Computed values

Compound & Symmetry & System & Theory & Result \\
\hline
PrNiGe2 & No. 63 & (001) surface, PrNiGe2-terminated, with PrNiGe2 beneath & r²SCAN & outer atoms move out from slab middle (Pr) -0.05 Å; outer atoms move out from slab middle (Ni) -0.11 Å \\
Ta10W & No. 12 & (010) surface, Ta10W-terminated, with Ta10W beneath & r²SCAN & outer atoms move out from slab middle (Ta) -0.10 Å; outer atoms move out from slab middle (W) -0.18 Å \\
C6H12CaMnO12 & No. 15 & (31-1) surface, terminated by H (out of CH4O), with H, HO (out of HO2), half a layer of H2O2, O (out of HO2), CH3O (out of CH4O) and O beneath & r²SCAN+U+rVV10 & outer atoms move out from slab middle (H) 0.02 Å \\
C16H10AgClN2O4 & No. 7 & (010) surface, O-terminated, with 2 H (out of C2H2N2), 2 C (out of C2H), ClO (out of C2H2ClO), C2H2O2, C2H2 (out of C2H2ClO), H (out of C2H), H, AgC2, 2 C, C2N2 (out of C2H2N2) and CH2 beneath & r²SCAN+rVV10 & outer atoms move out from slab middle (O) 0.18 Å \\
iron(II) metasilicate & No. 15 & (010) surface, FeO2-terminated, with Fe beneath & r²SCAN+U & outer atoms move out from slab middle (Fe) -0.25 Å; outer atoms move out from slab middle (O) -0.07 Å \\
orthorhombic gadolinium scandium oxide & - & (100) surface, terminated by 2 O, with GdO beneath & r²SCAN & outer atoms move out from slab middle (O) -0.30 Å \\
LuNb6Cl18 & R-3 & (10-14) surface, ending in Cl over Cl, Cl, Cl, Nb and Cl & r²SCAN+rVV10 & outer atoms move out from slab middle (Cl) -0.01 Å \\
B1 lanthanum monotelluride & - & (111) surface, terminated by half a layer of Te, with La beneath & r²SCAN+rVV10 & outer atoms move out from slab middle (Te) -0.04 Å \\
anti-K2NiF4-type Ca4As2O & - & (001) surface, Ca-terminated, with As beneath & r²SCAN & outer atoms move out from slab middle (Ca) -0.09 Å \\
ZrP2S6 & No. 84 & (201) surface, S-terminated, with S beneath & r²SCAN & outer atoms move out from slab middle (S) -0.20 Å \\
barium hydroxide bromide & No. 62 & (001) surface, Br-terminated, with BaH beneath & r²SCAN & outer atoms move out from slab middle (Br) -0.07 Å \\
TaW & Fd-3m & (111) surface, ending in Ta over W & r²SCAN & outer atoms move out from slab middle (Ta) -0.20 Å \\